Computed values

Ge5C2F2 (P-1) by r2SCAN+rVV10 => unit cell volume 1270 Å³, number of formula units Z 8, volume per atom 17.64 Å³
Ni<sub>2</sub>Si (nickel silicide) (Fm-3m) by DFT-PBEsol => unit cell volume 145.1 Å³, number of atoms in the cell 12, volume per atom 12.09 Å³